DFT results

TeZr2 [Pnma]; PET-MAD, by thermodynamic integration; melting point by a universal potential: 1570 K; heat of fusion by a universal potential: 64.2 kJ/mol; change of volume on melting by a universal potential: 6.5 %
SrZnBi2 [I4/mmm]; PET-MAD, by thermodynamic integration; melting point by a universal potential: 812 K; heat of fusion by a universal potential: 52.4 kJ/mol; change of volume on melting by a universal potential: 5.8 %